First-principles data

Compound & Space group & Case & Method & Result \\
\hline
Ca5MgSe6 & #12 & - & r2SCAN+rVV10 & average QTAIM charge of Ca 1.49 e; average QTAIM charge of Mg 1.69 e; average QTAIM charge of Se -1.53 e \\
C14H10CuN4O6S2 & #2 & - & r2SCAN+rVV10 & electron effective mass for density of states calculations 19 mₑ; N_C (300 K) 2.1e+21 cm⁻³; energy of the next same-spin conduction band above the lowest conduction band 0.45 eV; m_h* 6.6 mₑ; density of states effective mass of holes 7.8 mₑ; effective density of states at the valence band edge at 300 K 5.4e+20 cm⁻³ \\
PtNiAl2 & #123 & - & r2SCAN meta-GGA & mass density 9.773 g/cc; mean distance to the closest neighbouring atom 2.537 Å; lattice constant a 2.959 Å; c 5.974 Å; shortest Pt–X distance (X any atom) 2.642 Å \\
PtGaO4 & #109 & at T = 300 K & r2SCAN meta-GGA & phononic part of the thermal conductivity 23 W/(m·K); κ_lat without phonon-isotope scattering 23 W/(m·K); lattice thermal conductivity at a grain size of 100 nm 13 W/(m·K); lattice thermal diffusivity (D_lat) 7.9 mm²/s; isochoric heat capacity per unit volume 2.87 MJ/(m³ K); mode-heat-capacity-weighted average anharmonic linewidth as a percentage of frequency 0.77 \\
CaIr2In9 & #191 & - & r2SCAN meta-GGA & density of states at the Fermi level 0.29 per eV per atom \\
UPd2Ga & #62 & - & r2SCAN meta-GGA & unsigned quadrupole coupling constant (QCC) of Ga 20.5 MHz; maximum gallium nuclear quadrupole resonance (NQR) frequency 10.3 MHz \\
CaAu2In3 & #26 & - & r2SCAN meta-GGA & K_0 68 GPa \\
AuSnTe3 & #2 & - & r2SCAN+rVV10 & product of resistivity and electron mean free path along the least favourable axis 880 ×10⁻¹⁶ Ω m² \\
TlNiInI6 & #2 & - & r2SCAN+U & V/N 44 Å³ per atom \\
Ta2VSe2S4 & #160 & - & r2SCAN+rVV10 & density of states at the Fermi level 0.36 per eV per atom \\
YHfGe & #139 & - & r2SCAN meta-GGA & ε_2^inter(0.5 eV) 34; ε_2^inter(0.75 eV) 23; ε_2^inter(1 eV) 16; ε_2^inter(1.25 eV) 15; ε_2^inter(1.5 eV) 16; ε_2^inter(2 eV) 15 \\
ZrTiVN3 & #149 & - & HSE06 hybrid DFT & ΔH_f -1.5 eV/atom \\